Simulation summary

Pd7IrS8 (P-4)
functional: r²SCAN
highest magnetic moment on any atom: 0.46 Bohr magnetons
magnetisation μ0M: 0.00 T
energy gain of the FM state over the most stable alternative spin configuration: -38 meV per magnetic atom

In3P2N (Imm2)
functional: optB88-vdW
mean atomic volume: 23.0 Å^3/atom